Simulation summary

Task: estimate the SevenNet-0 (machine-learned potential) result for ordered Hf$_{0.5}$Ti$_{0.5}$PdGe$_{2}$ [P4mm].
Answer: unit-cell volume 134.5 Å³ and number of atoms in the cell 8

Task: estimate the r2SCAN result for Y$_{2}$Be$_{2}$O$_{5}$ [C2/c].
Answer: unit-cell volume 367.6 Å³, number of formula units Z 4 and volume per atom 10.21 Å³

Task: estimate the PBEsol result for Ni$_{2}$GeSe$_{4}$ [Fd$\bar{3}$m].
Answer: unit-cell volume (Z = 8) 1079 Å³

Task: estimate the r2SCAN result for Ag$_{6}$ZnGa$_{2}$ [C2/m].
Answer: unit-cell volume 299.5 Å³, number of atoms in the cell 18 and volume per atom 16.64 Å³

Q: What does r2SCAN give for Sc$_{2}$In$_{4}$O$_{9}$ [P$\bar{3}$c1]?
A: The unit-cell volume (Z = 2) is 371.7 Å³.

Task: estimate the PBEsol result for HfAu$_{2}$ [I4/mmm].
Answer: unit-cell volume 107.2 Å³ and number of formula units Z 2

Task: estimate the PBEsol result for Pd3Pb4 [C2/m].
Answer: unit-cell volume (Z = 2) 312.1 Å³

Q: What does HSE06 give for AlZr$_{4}$InC$_{2}$ [P$\bar{6}$m2]?
A: The unit-cell volume is 141.9 Å³, the number of formula units Z is 1 and the volume per atom is 17.73 Å³.

Q: What does r2SCAN+rVV10 give for Ta2BSe2 [P63/mmc]?
A: The unit-cell volume (10 atoms) is 185.3 Å³.

Q: What does revPBE give for ordered LiTa$_{0.5}$Nb$_{0.5}$O$_{3}$ [R3]?
A: The unit-cell volume (hexagonal axes, 30 atoms) is 335.4 Å³ and the volume per atom is 11.18 Å³.

Task: estimate the vdW-DF-cx result for ordered W$_{0.5}$Mo$_{0.5}$Se$_{3}$ [Amm2].
Answer: unit-cell volume (16 atoms) 383.0 Å³

Q: What does r2SCAN give for ordered PbS$_{0.25}$Se$_{0.5}$Te$_{0.25}$ [Pmmm]?
A: The unit-cell volume is 239.3 Å³ and the number of atoms in the cell is 8.

Q: What does r2SCAN give for NiIrAs [P4/nmm]?
A: The unit-cell volume is 79.62 Å³ and the number of formula units Z is 2.

Task: estimate the r2SCAN result for YGe$_{3}$N$_{3}$ [P$\bar{3}$1m].
Answer: unit-cell volume 226.4 Å³ and number of formula units Z 2

Task: estimate the PBE result for Y$_{2}$CuIn [Fm$\bar{3}$m].
Answer: unit-cell volume 390.2 Å³, number of formula units Z 4 and volume per atom 24.39 Å³

Q: What does MACE-MPA-0 (a learned potential that was trained on PBE), at its own relaxed structure and not DFT's give for LuAu2 [I4/mmm]?
A: The unit-cell volume is 121.1 Å³ and the number of atoms in the cell is 6.

Q: What does rev-vdW-DF2 give for LaRuSi [P4/nmm]?
A: The unit-cell volume is 126.5 Å³ and the number of formula units Z is 2.

Task: estimate the PBEsol result for LiBi [P4/mmm].
Answer: unit-cell volume (Z = 1) 46.19 Å³

Task: estimate the r2SCAN+D3(BJ)-ATM result for Fr$_{2}$CuAgTiTe$_{4}$ [C222].
Answer: unit-cell volume 627.2 Å³, number of atoms in the cell 18 and volume per atom 34.84 Å³

Q: What does r2SCAN give for ZnGa$_{8}$Al$_{2}$ [P4/mmm]?
A: The unit-cell volume (Z = 1) is 194.8 Å³.

Q: What does LDA give for Y2Pt3Si [R-3m]?
A: The unit-cell volume (hexagonal axes, 18 atoms) is 311.8 Å³.

Task: estimate the PET-OMat-S+D3(BJ) (machine-learned potential) result for BiAs$_{3}$S$_{2}$Te$_{4}$ [R3m].
Answer: unit-cell volume (hexagonal axes, 30 atoms) 778.1 Å³

Task: estimate the mBEEF result for nickel monoboride [P6$_{3}$/mmc].
Answer: unit-cell volume 33.37 Å³ and number of formula units Z 2

Task: estimate the mBEEF result for KCuF$_{2}$ [R$\bar{3}$m].
Answer: unit-cell volume (hexagonal axes, Z = 3) 259.3 Å³